| Compound | Space group | Method | V/N [Å^3/atom] |
|---|---|---|---|
| HfZr<sub>7</sub>Mo<sub>4</sub>O<sub>16</sub>(PO<sub>4</sub>)<sub>8</sub> | P1, no. 1 | HSE06 | 15.8 |
| RbPdAlF<sub>6</sub> | Pnma, no. 62 | r2SCAN | 14.4 |